Computed values

At the PBEsol+DMFT level, Ti3MoCo4 (R-3m) shows a γ_el of 44.856 mJ/(mol K²).